DFT results

formula & space group & case & method & remark & result \\
\hline
HfZrO4 & Pc & C migration by the interstitial mechanism, ordered ferroelectric, charge +4 & HSE06 & - & migration barrier along [1 0 0] 0.96 eV \\
rhombohedral Pu2BrCl4 & R-3m & - & r2SCAN+U & - & imaginary dielectric function ε2 (interband only) at 0.5 eV 0.00; imaginary dielectric function ε2 (interband only) at 0.75 eV 0.00; imaginary dielectric function ε2 (interband only) at 1 eV 0.17; imaginary dielectric function ε2 (interband only) at 1.25 eV 0.09; imaginary dielectric function ε2 (interband only) at 1.5 eV 0.20; imaginary dielectric function ε2 (interband only) at 2 eV 0.25 \\
monoclinic Pb11SnAg2Ni6 & Pm & - & LDA & - & density of states within about 0.4 eV of the Fermi energy 0.521 states/eV per atom \\
tetragonal Pd2La2PAsO2 & P4mm & - & PBEsol+DMFT & - & largest lasting magnetic moment of any d shell in the paramagnetic regime 0.031 Bohr magnetons; maximum instantaneous local moment of a d shell 0.805 Bohr magnetons \\
hexagonal CdOHBr & P63mc & - & r2SCAN+rVV10 shifted to the HSE06 gap & - & n(0) 1.95; optical permittivity ε_opt 3.79; refractive index at 589 nm 2.00; optical birefringence (λ → ∞) 0.002; birefringence value (Δn) at λ = 589 nm 0.009; V-number 24 \\
orthorhombic CoB & Cmcm & - & r2SCAN & - & C44 227 GPa; C55 171 GPa; C66 169 GPa \\
Tl3Cu3Ta2S8 & C2 & Mn on Ta's site & HSE06 & - & (0/1-) thermodynamic transition level above the valence band edge 0.90 eV; (0/1-) thermodynamic transition level below the conduction band edge 1.72 eV; (1-/2-) thermodynamic transition level above the valence band edge 1.20 eV; (1-/2-) thermodynamic transition level below the conduction band edge 1.42 eV; (2-/3-) thermodynamic transition level above the valence band edge 1.47 eV; (2-/3-) thermodynamic transition level below the conduction band edge 1.15 eV \\
Mn6O5F7 & C2 & - & r2SCAN+U & - & K0 132 GPa \\
tetragonal BeMgH4 & I41/amd & - & r2SCAN shifted to the HSE06 gap & - & threshold energy for direct absorption of 1 per micrometer 5.79 eV; computed absorption onset energy minus bandgap 0.72 eV; threshold energy for direct absorption of 10 per micrometer 6.16 eV; direct-transition absorption coefficient α(589 nm) 0.00 per μm; theoretical maximum power conversion efficiency of a 0.5 μm thick solar cell from direct absorption 0.0 % \\
orthorhombic Ir2Mg2B & Immm & - & r2SCAN & - & imaginary dielectric function ε2 (interband only) at 0.5 eV 10; imaginary dielectric function ε2 (interband only) at 0.75 eV 16; imaginary dielectric function ε2 (interband only) at 1 eV 13; imaginary dielectric function ε2 (interband only) at 1.25 eV 11; imaginary dielectric function ε2 (interband only) at 1.5 eV 9.8; imaginary dielectric function ε2 (interband only) at 2 eV 7.9 \\
cubic spinel In2CdO4 & - & at 600 kelvin & r2SCAN & - & frequency below which phonons contribute 50% of κL 43 cm^-1; frequency below which phonons contribute 90% of κL 141 cm^-1 \\
hexagonal YHBrI & P63mc & pressurized to 1 GPa & rVV10 & - & cell volume per atom 23.8 A^3/atom \\
tetragonal Al3Zn4AuSr2 & P-4m2 & - & r2SCAN & - & K0 60 GPa \\
orthorhombic BiSrO2Br & Cmcm & - & r2SCAN & - & shear modulus G 22.3 GPa; elastic modulus (E) 57.0 GPa; Poisson's ratio ν 0.28; mass density 6.38 g/cm3; bulk modulus of elasticity 38.3 GPa; universal anisotropic index 1.7 \\
rhombohedral InRh3La2 & R-3m & - & r2SCAN & - & volume-normalized absorption cross section of a small nanosphere in water (400–700 nm) 13 μm²/μm³; volume-normalized absorption cross section of a small nanosphere in water (700–1350 nm) 4.2 μm²/μm³ \\
monoclinic FeSrF5 & P21/c & - & r2SCAN+U shifted to the HSE06 gap & - & n(0) 1.47; optical permittivity ε_opt 2.16; refractive index at 589 nm 1.48; optical birefringence (λ → ∞) 0.018; birefringence value (Δn) at λ = 589 nm 0.019; V-number 49 \\
monoclinic CdKBr2Cl & P21/m & - & r2SCAN+rVV10 & - & average Bader volume of K 21.2 Å³; average Bader volume of Cd 17.0 Å³; average Bader volume of Br 35.5 Å³; average Bader volume of Cl 35.0 Å³ \\
LaAu2(SO4)4 & C2/m & - & r2SCAN & - & pressure coefficient of the band gap dE_g/dP -5.5 meV/GPa; computed band gap volume deformation potential 0.15 eV; computed dE_g^dir/d ln V 0.08 eV; logarithmic derivative of the magnetic moment with respect to volume 0.04; bulk modulus of elasticity 27.5 GPa \\
orthorhombic Zr4BN2 & Cmcm & - & r2SCAN & - & ρλ along the worst axis 35.1 ×10⁻¹⁶ Ω m² \\
rhombohedral AcIn2RbBr6 & R3 & - & r2SCAN+rVV10 & - & mn* parallel to the (001) plane 1.3 m0; me* along c 1.2 m0 \\
Ti2Nb6Ru & C2/m & - & r2SCAN & - & occupation n_3d per Ti atom 2.8; barycentre of the filled part of the Ti 3d band referenced to the Fermi energy -1.47 eV; occupation n_4d per Nb atom 4.3; barycentre of the filled part of the Nb 4d band referenced to the Fermi energy -1.80 eV; occupation n_4d per Ru atom 7.3; barycentre of the filled part of the Ru 4d band referenced to the Fermi energy -2.72 eV \\
amorphous Sn-Zn-Ga-O (cation ratio Sn:Zn:Ga = 41:34:25) & - & - & r2SCAN+rVV10 & a learned potential made the glass & dielectric constant (electronic part) 4.13; static dielectric constant κ 14.7 \\
trigonal In2Pd4Ti3 & P-3m1 & - & r2SCAN+D3(BJ) & - & magnetic moment 0.21 μ_B/atom \\
orthorhombic ZnAuCuPt & Pmmm & - & r2SCAN & - & ε1 at 633 nm -7.5; optical dielectric constant (imaginary part, 633 nm) 19 \\